Calculated properties

Crystal	Symmetry	Theory	Formation energy [eV/atom]
ZrRuSn	No. 129	r²SCAN	-0.56
V7Au	I4/mmm	r²SCAN	-0.05